Computed values

compound & space group & functional & result \\
\hline
Tb$_3$FeB$_7$ & Cmcm, no. 63 & r2SCAN meta-GGA & shear modulus G 144 GPa; modulus of elasticity in tension 336 GPa \\
VPd$_5$Zn & P4/mmm, no. 123 & r2SCAN meta-GGA & shear modulus G 62.6 GPa; modulus of elasticity in tension 165 GPa; Poisson's ratio 0.32; D$_{calc}$ 10.1 g cm⁻³; bulk modulus 151 GPa; universal anisotropy 1.3 \\
BaPb2F6 & Immm & r2SCAN+U & shear modulus G 24 GPa; modulus of elasticity in tension 64 GPa \\
AuSbSe & C2/c, no. 15 & r2SCAN+rVV10 & shear modulus G 24.4 GPa; modulus of elasticity in tension 61.3 GPa; Poisson's ratio 0.25; D$_{calc}$ 8.97 g cm⁻³; bulk modulus 38.2 GPa; universal anisotropy 1.6 \\
ReTcAlB$_2$ & Cmcm, no. 63 & r2SCAN meta-GGA & shear modulus G 151 GPa; modulus of elasticity in tension 387 GPa \\
Ni(BF4)F & C2/c & r2SCAN+U & shear modulus G 23.0 GPa; modulus of elasticity in tension 57.4 GPa; Poisson's ratio 0.25; D$_{calc}$ 3.37 g cm⁻³; bulk modulus 30.9 GPa; universal anisotropy 3.0 \\
PrIrP & I4$_1$md, no. 109 & r2SCAN meta-GGA & shear modulus G 48.6 GPa; modulus of elasticity in tension 131 GPa; Poisson's ratio 0.35; D$_{calc}$ 9.97 g cm⁻³; bulk modulus 143 GPa; universal anisotropy 0.12 \\
lutetium scandate & P6$_3$cm, no. 185 & r2SCAN meta-GGA & shear modulus G 77 GPa; modulus of elasticity in tension 200 GPa \\